DFT results

## C5H8O3S2 (space group P2_1/c)
HSE06 hybrid DFT results
calculated minimum direct energy gap: 4.12 eV
calculated band gap with SOC: 4.07 eV

## sulvanite-type Cu3VTe4
GW (G0W0@r²SCAN) results
calculated minimum direct energy gap: 1.44 eV
Z_VBM: 0.73
quasiparticle weight at the conduction band minimum: 0.67
calculated band gap with SOC: 1.08 eV
calculated smallest same-k valence-to-conduction gap with SOC: 1.43 eV